Simulation summary

With B3LYP, we obtain for Ti$_{2}$Hf$_{5}$C$_{7}$ in R3m, No. 160 a lowest optical-branch frequency at the BZ center (negative for an imaginary mode) of 42.71 cm⁻¹.
With SevenNet-l3i5+D3(BJ) (machine-learned potential), we obtain for InFBrI in R3m, No. 160 a lowest optical-branch frequency at the BZ center (negative for an imaginary mode) of 55.67 cm⁻¹.
With PET-OMAD-S (machine-learned potential), we obtain for ordered In$_{0.5}$Al$_{0.25}$Ga$_{0.25}$As$_{0.5}$Sb$_{0.5}$ in Pm, No. 6 (+3% biaxial strain in the (001) plane) a lowest optical-branch frequency at the BZ center (negative for an imaginary mode) of 43.51 cm⁻¹.
With r2SCAN, we obtain for ordered Mg$_{1.5}$Zn$_{0.5}$GeO$_{4}$ in R-3m, No. 166 a lowest optical-branch frequency at the BZ center (negative for an imaginary mode) of 146.4 cm⁻¹, a mean electronic dielectric constant ε$_{∞}$ of 3.404, a n$_{avg}$ (long-wavelength limit, mean over directions) of 1.845 and a n$_{e}$ − n$_{o}$ of -0.034.
With PET-OMat-S (machine-learned potential), we obtain for Ta$_{2}$Nb$_{2}$MoP$_{5}$ in P-6m2, No. 187 a lowest optical-branch frequency at the BZ center (negative for an imaginary mode) of 82.37 cm⁻¹.
Calculations on Pt$_{4}$Zn$_{3}$Al in I4/mmm, No. 139 with SevenNet-l3i5 (machine-learned potential) yield a lowest optical-branch frequency at the BZ center (negative for an imaginary mode) of 53.26 cm⁻¹.
Calculations on PdTl$_{2}$Cl$_{6}$ in Fm-3m, No. 225 with PBEsol yield a lowest optical-branch frequency at the BZ center (negative for an imaginary mode) of 27.82 cm⁻¹ and a n$_{e}$ − n$_{o}$ of 0.000.
With LDA, we obtain for CdPb$_{2}$As$_{2}$ in R-3m, No. 166 a lowest optical-branch frequency at the BZ center (negative for an imaginary mode) of 46.79 cm⁻¹.
Calculations on V$_{8}$CrMo$_{3}$ in C2/m, No. 12 with PBEsol yield a lowest optical-branch frequency at the BZ center (negative for an imaginary mode) of 159.8 cm⁻¹.
Calculations on Sr2HgPBi in P21/m with MACE-MPA-0 (machine-learned potential) yield a lowest optical-branch frequency at the BZ center (negative for an imaginary mode) of 29.91 cm⁻¹.
Calculations on CdSnO3 in P21/m (-1.5% uniaxial strain along [010]) with r2SCAN+D3(BJ) yield a lowest optical-branch frequency at the BZ center (negative for an imaginary mode) of 55.53 cm⁻¹, a mean electronic dielectric constant ε$_{∞}$ of 3.965 and a n$_{avg}$ (long-wavelength limit, mean over directions) of 1.991.
With PET-MAD-S 1.6 (machine-learned potential), we obtain for K$_{2}$CaMgF$_{6}$ in Fm-3m, No. 225 a lowest optical-branch frequency at the BZ center (negative for an imaginary mode) of -66.75 cm⁻¹.
Calculations on ScAgO in P4/nmm, No. 129 with PBEsol yield a lowest optical-branch frequency at the BZ center (negative for an imaginary mode) of 57.15 cm⁻¹.
With PBEsol, we obtain for Ni$_{2}$AgCuIn$_{2}$ in P3m1, No. 156 a lowest optical-branch frequency at the BZ center (negative for an imaginary mode) of 77.91 cm⁻¹.
Calculations on P-Ti$_{3}$AlC (+2.25% uniaxial strain along [110]) with HSEsol yield a lowest optical-branch frequency at the BZ center (negative for an imaginary mode) of 214.2 cm⁻¹.
With HSE06, we obtain for Cs2SrSnTe4 in I-42m a lowest optical-branch frequency at the BZ center (negative for an imaginary mode) of 41.04 cm⁻¹.